1. Na3AsS4 [Pmn2_1]: r²SCAN unit-cell volume (Z = 2) 430.2 Å³
2. MgNi2O5 [P-1]: r2SCAN+U unit cell volume (16 atoms) 156.3 Å³
3. Pd3In2Bi2 [C2/m]: SevenNet-0 (machine-learned potential) unit cell volume 316.3 Å³, number of atoms in the cell 14
4. AgSb2Te4 [R-3m]: r2SCAN+rVV10 unit cell volume (hexagonal axes) 627.5 Å³, number of formula units Z 3
5. Zr30Ag5In12Ga [I422]: r²SCAN volume of the conventional unit cell (96 atoms) 2123 Å³, volume per atom 22.11 Å³
6. Cr6Ni16Si7 G phase: GGA-PBE cell volume (Z = 4) 1331 Å³
7. VFeCuB6 [P6_3/mmc]: r²SCAN unit cell volume 144.7 Å³, number of atoms in the cell 18, volume per atom 8.040 Å³
8. Li2Mg2Pt [R-3m]: r2SCAN+rVV10 conventional cell volume (hexagonal axes) 250.2 Å³, number of atoms in the cell 15
9. Nb2Rh2TlSb [I-42d]: PET-OMAD-S (machine-learned potential) conventional cell volume (24 atoms) 464.7 Å³
10. CaP [P-6m2]: r²SCAN unit cell volume 97.36 Å³, number of formula units Z 2, volume per atom 24.34 Å³
11. RbMoF6 [P4_2/mcm]: GGA-PBE unit cell volume 313.6 Å³, number of formula units Z 2
12. Na4TaNb3O12 [Im-3m]: LDA cell volume 480.8 Å³, number of formula units Z 2, volume per atom 12.02 Å³
13. Sc2O3 [R-3c]: r²SCAN conventional cell volume (hexagonal axes, Z = 6) 350.3 Å³
14. PbS [P6_3mc]: r2SCAN+rVV10 unit cell volume 108.0 Å³, number of formula units Z 2, volume per atom 26.99 Å³
15. Sc6RuSn2 [P-62m]: r²SCAN cell volume V (Z = 1) 202.7 Å³
16. ZrGe2 [Cmcm]: r²SCAN unit cell volume (12 atoms) 218.9 Å³, volume per atom 18.24 Å³
17. Nb2WCo4Pt [Pmmm]: r²SCAN volume of the unit cell 105.9 Å³, number of formula units Z 1, volume per atom 13.24 Å³
18. Sn3SSe2 [C2/m]: GGA-PBEsol cell volume (Z = 2) 304.9 Å³, volume per atom 25.41 Å³
19. BaPbS2O8 [Pmc2_1]: GGA-PBE cell volume (24 atoms) 352.4 Å³, volume per atom 14.68 Å³
20. Cu8AuSe6 [R-3]: r²SCAN unit-cell volume (hexagonal axes, 45 atoms) 817.7 Å³
21. YAl2Si2 [P-3m1]: r²SCAN unit cell volume (Z = 1) 99.93 Å³
22. Ag5SbS4 [Cmc2_1]: r2SCAN+rVV10 unit-cell volume (Z = 4) 822.4 Å³, volume per atom 20.56 Å³
23. Li3CoH6 [R-3]: GGA-PBE unit cell volume (hexagonal axes) 459.0 Å³, number of formula units Z 6
24. SrTi2SnO6 [P4/mmm]: PET-OMat-S (machine-learned potential) volume of the conventional unit cell (Z = 1) 122.9 Å³
25. PdNiSb [F-43m]: r²SCAN volume of the unit cell 204.9 Å³, number of formula units Z 4
26. Ni3Sb2Te2 [Cm]: r2SCAN+rVV10 unit cell volume 273.7 Å³, number of formula units Z 2
27. cubic Laves phase MgZn2: SevenNet-0 (machine-learned potential) volume of the conventional unit cell 404.7 Å³, number of formula units Z 8
28. NbCr2Si6 [C222]: GGA-PBEsol cell volume V (Z = 2) 227.8 Å³
29. LuWRe [Imma]: r²SCAN volume of the unit cell (Z = 4) 222.1 Å³
30. skutterudite CeRu4P12: r²SCAN volume of the unit cell (Z = 2) 524.6 Å³
31. Ta3InB [Pm-3m]: PET-MAD-S 1.6 (machine-learned potential) unit cell volume (5 atoms) 83.15 Å³
32. L12 Fe3Ga: GGA-PBEsol cell volume (4 atoms) 47.36 Å³, volume per atom 11.84 Å³